Simulation summary

Ruddlesden-Popper Sr2TiO4 (space group I4/mmm) | the study of doping limits (r2SCAN, against HSE06's band edges) | n-type Fermi-level pinning position below the conduction band edge -1.49 eV
RbPbBr₃ (space group Cmcm) | the study of doping limits (r2SCAN+rVV10, against HSE06's band edges) | n-type Fermi-level pinning position below the conduction band edge 0.95 eV | p-type doping limit above the VBM 0.03 eV
Th2S3-type Ti₂O₃ | the study of doping limits (r2SCAN, against HSE06's band edges) | n-type Fermi-level pinning position below the conduction band edge -0.831 eV | p-type doping limit above the VBM -1.24 eV
Sr₂GaTaO₆ (space group I4/m) | the study of doping limits (r2SCAN, against HSE06's band edges) | n-type Fermi-level pinning position below the conduction band edge 1.50 eV | p-type doping limit above the VBM 1.57 eV